Computed values

Nb3Ba2FrO10 in No. 123 | r2SCAN meta-GGA | effective mass of electrons: 0.46 m0
In2Ga7BN10 in P1 | DFT (PBEsol) (remark: doubtful: it relaxed to a cell whose proportions differ from the given one's by over 8%) | effective mass of electrons: 0.15 m0
Zn3STe2 in No. 156 | DFT (PBEsol) (remark: doubtful: the gap is so narrow that the bands may be inverted) | effective mass of electrons: 0.11 m0
NbO5P in No. 9 | r2SCAN meta-GGA | effective mass of electrons: 2.10 m0
InKO2 in No. 164 | MS2 | effective mass of electrons: 0.31 m0
C3H12GaN in R3m | MVS (remark: doubtful) | effective mass of electrons: 2.33 m0
Gd4OsCl4 in C2/c | r2SCAN+rVV10 | effective mass of electrons: 5.00 m0
La2S2HF in No. 187, at the lattice parameters of La2Se2HF | TASK | effective mass of electrons: 0.70 m0
SnPb4Se2Te3 in No. 166 | r2SCAN meta-GGA | effective mass of electrons: 0.20 m0
Al4ScSb2P3 in No. 1 | DFT (PBEsol) | effective mass of electrons: 0.54 m0
BaIr4S8 in C2/m | r2SCAN meta-GGA | effective mass of electrons: 2.00 m0
K2RbFrOCl2 in No. 107 | HSE06 hybrid DFT | effective mass of electrons: 0.42 m0
Al3In3Sb2As4 in No. 156 | rMS-RPBEl (remark: doubtful: the gap is so narrow that the bands may be inverted) | effective mass of electrons: 0.04 m0
C17H15BF2N2O2 in P-1 | r2SCAN+rVV10 | effective mass of electrons: 24.00 m0
CeAg3Cs2F12 in No. 5 | r2SCAN meta-GGA | effective mass of electrons: 5.10 m0
C16H48Ge4In2P2 in No. 2 | rVV10 | effective mass of electrons: 0.49 m0